formula & symmetry & case & theory & remark & result & experiment \\
\hline
half-Heusler ScNiBi & - & - & DFT-r2SCAN & - & average Bader volume of Sc 11.8 Å3; average Bader volume of Ni 17.6 Å3; average Bader volume of Bi 30.5 Å3 & - \\
rhombohedral Ta$_{2}$Ru$_{3}$Sn$_{2}$ & No. 160 & - & r2SCAN shifted to the HSE06 gap & - & n$_{⊥c}$ (λ = 589 nm) 6.19; refractive index n in the crystallographic c direction at λ = 589 nm 6.71 & - \\
FeTaTe4 & C2/m & - & DFT-HSE06 & - & calculated E$_{g}$ 0.0 eV & - \\
rhombohedral Ca$_{2}$Cu$_{3}$Sb & No. 166 & - & DFT-PBEsol & - & elastic stiffness c33 92.14 GPa; elastic stiffness c44 31.80 GPa; unscreened plasma energy averaged over polarisation directions 4.183 eV; free-carrier plasma energy in the ab plane 3.306 eV; Drude plasma energy ħω_p along the c axis 5.535 eV; directionally averaged resistivity–mean free path product 16.55 10⁻¹⁶ Ω m² & - \\
α-HgS & - & - & r2SCAN and r2SCAN+rVV10 & - & highest linear electro-optical (Pockels) coefficient 4.99 pm/V; largest product of the cubed refractive index and the Pockels coefficient 95.9 pm/V; max. EO figure of merit n³r/ε$_{r}$ (ε$_{r}$ parallel to the field) 6.48 pm/V & - \\
orthorhombic Ga$_{3}$Al$_{2}$P$_{4}$Sb & No. 44 & (0 1 0) facet, t$_{film}$ = 4.0 Å & DFT (LDA) & - & surface IP 4.9 eV & - \\
Si & - & - & MS2 & - & elastic stiffness c33 173 GPa; elastic stiffness c44 85.5 GPa; elastic stiffness c66 85.5 GPa & C33 166.1 GPa (single crystal, sample axes, axes 1 and 2 not cube axes, laser ultrasonics group velocity), C44 79.2 GPa (293 K) \\
monoclinic AgCuIn$_{2}$Te$_{2}$Se$_{2}$ & No. 5 & conduction electrons & HSE06 with spin–orbit coupling & - & peak thermoelectric power factor per relaxation time at 900 K for a thermopower magnitude of 100 μV/K or more 5.6 ×10¹⁰ W/(m K² s) & - \\
orthorhombic AgCrTiS$_{4}$ & No. 24 & - & DFT-r2SCAN & without LO-TO splitting & maximum zone-center phonon frequency (no LO-TO splitting) 391 cm-1 & - \\
γ-Li$_{3}$PS$_{4}$ & - & (1 0 0) facet, outermost layer Li, subsurface S & DFT-r2SCAN & - & energy of occupied surface states above the valence band maximum 0.29 eV; mean in-plane tensile surface stress 0.3 N/m & - \\
Mg3PN & Pm-3m & - & DFT-r2SCAN & - & shear elastic modulus 86 GPa; Young's modulus E 200 GPa & - \\
rhombohedral RbCuIn$_{2}$Br$_{8}$ & No. 148 & - & DFT-HSE06 & - & calculated E$_{g}$ 2.6 eV & - \\